MACE-MPA-0 (machine-learned potential) run on Mg3ZnO4 (P3m1, trigonal) finished: volume of the unit cell = 97.80 Å³, number of atoms in the cell = 8, volume per atom = 12.23 Å³